{"formula": "Sc0.5Mg0.5Se", "sg": "Fm-3m, no. 225", "case": "random solid solution", "xc": "r2SCAN meta-GGA", "ΔE_mix [meV/atom]": 42.2, "regular solution parameter Ω [eV per shared site]": 0.337, "density [g/cc]": 4.60, "relative volume deviation from Vegard's law [%]": 0.3}
{"formula": "GaZnRh2", "sg": "P4/mmm, no. 123", "xc": "HSE06 hybrid DFT", "minimum optical phonon frequency ω_min at the Γ point (imaginary modes negative) [cm⁻¹]": 131.8}
{"formula": "U5Rb12IBr36", "sg": "P-1, no. 2", "xc": "r2SCAN+U", "density [g/cc]": 4.14, "energy relative to competing phases [meV/atom]": 17}
{"formula": "Cu2PdCoN", "sg": "P4/mmm, no. 123", "case": "-4.5% biaxial strain in the (001) plane", "xc": "r2SCAN meta-GGA", "net magnetic moment μ [μB/atom]": 0.4}
{"formula": "Li2TiOS2", "sg": "P21/c", "xc": "r2SCAN meta-GGA", "effective mass of electrons at an angle of 12° to the normal of the ab plane [m_e]": 2.1, "electron effective mass at 12° from the a axis [m_e]": 3.0, "electron effective mass m_e* along the b direction [m_e]": 12}
{"formula": "SnSrO3", "sg": "Imma, no. 74", "case": "+3.6% uniaxial strain along [010], other dimensions held", "xc": "PBEsol+D3(BJ)", "electron band mass [m_e]": 0.35}
{"formula": "Cu3Co (010)", "sg": "C2/m, no. 12", "case": "4.9 Å film", "xc": "WC", "net magnetic moment μ [μB/atom]": 0.4}
{"formula": "VNiNa2F7", "sg": "Imma, no. 74", "xc": "r2SCAN+U", "net magnetic moment μ [μB/atom]": 0.0}
{"formula": "BiSbP", "sg": "P-1, no. 2", "case": "121Sb Mössbauer parameters", "xc": "r2SCAN+rVV10", "antimony isomer shift referenced to InSb [mm/s]": -2.63, "eQV_zz(Sb) [mm/s]": -4.01, "V_zz at the Sb nucleus [×10²¹ V/m²]": 9.14, "electric field gradient asymmetry η at the antimony nucleus": 0.80}
{"formula": "GaV4C2 (021)", "sg": "Cmcm, no. 63", "xc": "r2SCAN meta-GGA", "surface energy [J m-2]": 2.7}
{"formula": "H6SeSBr2", "sg": "R3m, no. 160", "case": "+1% biaxial strain in the (0001) plane, other dimensions held", "xc": "DFT-LDA", "harmonic mean of the directional hole effective masses [m_e]": 0.843}
{"formula": "InSiTe3", "sg": "R-3, no. 148", "xc": "HSE06+D3", "ΔH_f [eV/atom]": -0.3}